* CuSb3V2 (P-4m2, #115): r2SCAN average interband ε₂ between 800 and 2500 nm 20